Computed values

LaDyTi2O5S2 (I4mm), gap: HSE06, wavelength: 589, thickness: 500 | r²SCAN with independent particles and HSE06's gap, at long wavelengths | index of refraction n(λ → ∞) at the independent-particle level 2.39 | static birefringence Δn (IPA) 0.024